Calculated properties

When NbO2 (low-temperature phase (distorted rutile), I41/a) is measured, the Debye temperature is 596 K (from elastic constants). With DFT (r2SCAN), we obtain for rutile NbO2 (space group P42/mnm) (remark: metallic, and in good metals electrons carry most of the heat) a Debye temp. of 608 K and a glass limit of κ_lat of 1.8 W/m·K.